| compound | symmetry | functional | plasma frequency [eV] | rms Fermi velocity [×10⁵ m/s] | resistivity times mean free path [×10⁻¹⁶ Ω m²] | lowest plasma frequency [eV] | highest plasma frequency [eV] | resistivity times mean free path along best axis [×10⁻¹⁶ Ω m²] |
|---|---|---|---|---|---|---|---|---|
| CrTb8Te13Cl | Cmc21 | r²SCAN+rVV10 | 0.35 | 2.01 | 960 | 0.31 | 0.42 | 802 |
| RhLaSi2 | Pnma | DFT-r2SCAN | 1.94 | 2.44 | 35.4 | 1.38 | 2.20 | 29.2 |
| Ga5PtTi6 | Immm | DFT-r2SCAN | 2.02 | 1.97 | 26.2 | 1.95 | 2.12 | 24.1 |
| YLa2Ge2 | P4/mbm | DFT-r2SCAN | 1.47 | 3.08 | 78.1 | 1.36 | 1.67 | 63.9 |